{"compound": "Ba7Sc(BO3)6", "space_group": "R-3", "method": "r²SCAN", "energy above the convex hull [meV per atom]": 9, "cohesive energy per atom [eV/atom]": 6.36, "total DOS at the Fermi energy [per eV per atom]": 0.37, "unenhanced Sommerfeld coefficient γ [mJ/(mol K²)]": 28.2, "density [g cm⁻³]": 4.69}
{"compound": "KHg2-type SrAl2", "method": "r²SCAN", "energy above the convex hull [meV per atom]": 0.0, "cohesive energy per atom [eV/atom]": 3.29, "total DOS at the Fermi energy [per eV per atom]": 0.17, "unenhanced Sommerfeld coefficient γ [mJ/(mol K²)]": 1.23, "density [g cm⁻³]": 3.12, "experimental value": "density 3.12 g/cm³ (orthorhombic)"}
{"compound": "Mg3AlSn2", "space_group": "Cmmm", "method": "r²SCAN", "energy above the convex hull [meV per atom]": 147, "cohesive energy per atom [eV/atom]": 2.59, "total DOS at the Fermi energy [per eV per atom]": 0.36, "unenhanced Sommerfeld coefficient γ [mJ/(mol K²)]": 5.10, "density [g cm⁻³]": 4.29, "E_form (SOC) [eV/atom]": -0.047}
{"compound": "La2Au2Sn", "space_group": "Immm", "method": "r²SCAN", "energy above the convex hull [meV per atom]": 52, "cohesive energy per atom [eV/atom]": 4.48, "total DOS at the Fermi energy [per eV per atom]": 0.78, "unenhanced Sommerfeld coefficient γ [mJ/(mol K²)]": 9.20, "density [g cm⁻³]": 9.92, "E_form (SOC) [eV/atom]": -0.898}